Calculated properties

| Formula | Symmetry | Method | Remark | Magnetic moment [μB/formula unit] |
|---|---|---|---|---|
| Ag2MnGeSe4 | I-42m | LDA | another spin order may be lower | 4.96 |
| CdMnSSe | Cm | optB88-vdW | another spin order may be lower | 5.0 |
| Cs₂TiPCl | P-6m2 | revTPSS | another spin order may be lower | 1.88 |
| Gd₃Ir₄As₄ | I-43m | PBE+U | another spin order may be lower | 21.88 |